{"formula": "Na4MnPu3Se8", "sg": "R-3m", "xc": "r²SCAN+rVV10", "volume of the conventional unit cell (hexagonal axes, 48 atoms) [Å³]": 1207}
{"formula": "Ti2Se5", "sg": "P21/m", "xc": "DFT-r2SCAN", "volume of the conventional unit cell [Å³]": 323.0, "number of formula units Z": 2}
{"formula": "MoWAl", "sg": "I4mm", "xc": "r²SCAN+SOC", "volume of the conventional unit cell [Å³]": 92.86, "number of formula units Z": 2}
{"formula": "InGa4", "sg": "Fmmm", "xc": "DFT-r2SCAN", "volume of the conventional unit cell [Å³]": 393.2, "number of formula units Z": 4, "volume per atom [Å³]": 19.66}
{"formula": "La9Mn2Sn3", "sg": "P-3m1", "xc": "PET-OMat-S (machine-learned potential)", "volume of the conventional unit cell [Å³]": 426.4, "number of atoms in the cell": 14}
{"formula": "half-Heusler MgNiBi", "xc": "optB86b-vdW", "volume of the conventional unit cell [Å³]": 240.9, "number of formula units Z": 4}
{"formula": "ordered Mg0.25Cd0.75S0.5Te0.5", "sg": "P3m1", "xc": "DFT-PBE", "volume of the conventional unit cell [Å³]": 241.0, "number of atoms in the cell": 8}
{"formula": "Sc2GaN3", "sg": "Immm", "xc": "DFT-PBE", "volume of the conventional unit cell (12 atoms) [Å³]": 132.3}
{"formula": "Nb3SBr4Cl3", "sg": "P3m1", "xc": "r²SCAN+rVV10", "volume of the conventional unit cell [Å³]": 263.7, "number of atoms in the cell": 11, "volume per atom [Å³]": 23.97}
{"formula": "Li2AuSn", "sg": "F-43m", "xc": "PET-MAD-S 1.6 (machine-learned potential)", "volume of the conventional unit cell [Å³]": 271.9, "number of atoms in the cell": 16}
{"formula": "Rb6Na4Cu2BiSb3", "sg": "R-3m", "xc": "r²SCAN+rVV10", "volume of the conventional unit cell (hexagonal axes, Z = 6) [Å³]": 3149, "volume per atom [Å³]": 32.80}
{"formula": "La3MgON3", "sg": "R3m", "xc": "DFT-r2SCAN", "volume of the conventional unit cell (hexagonal axes, 24 atoms) [Å³]": 417.1, "volume per atom [Å³]": 17.38}
{"formula": "AcLa2O4I", "sg": "P4/mmm", "xc": "SevenNet-l3i5 (machine-learned potential)", "volume of the conventional unit cell (Z = 1) [Å³]": 174.8}
{"formula": "ordered In0.4Al0.4Ga0.2P", "sg": "C2", "xc": "GFN1-xTB (tight binding)", "volume of the conventional unit cell [Å³]": 465.8, "number of atoms in the cell": 20}
{"formula": "CaZn", "sg": "Cmcm", "xc": "DFT-r2SCAN", "volume of the conventional unit cell [Å³]": 209.1, "number of formula units Z": 4, "volume per atom [Å³]": 26.14}
{"formula": "Li5Bi6", "sg": "Immm", "xc": "r²SCAN+rVV10", "volume of the conventional unit cell [Å³]": 546.3, "number of atoms in the cell": 22}
{"formula": "LaBiO3", "sg": "P-3m1", "xc": "MACE-MPA-0 (machine-learned potential)", "volume of the conventional unit cell [Å³]": 161.5, "number of atoms in the cell": 10, "volume per atom [Å³]": 16.15}
{"formula": "ordered CuGaTe0.5S1.5", "sg": "C2", "xc": "HSE12s", "volume of the conventional unit cell (16 atoms) [Å³]": 336.2}
{"formula": "Ca2PdPtO6", "sg": "P312", "xc": "DFT-PBEsol", "volume of the conventional unit cell (Z = 1) [Å³]": 134.6}
{"formula": "Ti4CN3", "sg": "C2/m", "xc": "PET-MAD-S 1.6 (machine-learned potential)", "volume of the conventional unit cell [Å³]": 155.6, "number of atoms in the cell": 16}
{"formula": "TiRu2Al", "sg": "P4/mmm", "xc": "DFT-PBEsol", "volume of the conventional unit cell (Z = 1) [Å³]": 54.49, "volume per atom [Å³]": 13.62}
{"formula": "Mg2ZnAl", "sg": "P63/mmc", "xc": "PET-OMat-S (machine-learned potential)", "volume of the conventional unit cell [Å³]": 154.6, "number of formula units Z": 2, "volume per atom [Å³]": 19.33}
{"formula": "RaAt2", "sg": "Fm-3m", "xc": "r²SCAN+rVV10", "volume of the conventional unit cell (12 atoms) [Å³]": 642.6}
{"formula": "ZrAuIn", "sg": "F-43m", "xc": "DFT-HSE06", "volume of the conventional unit cell (Z = 4) [Å³]": 269.4}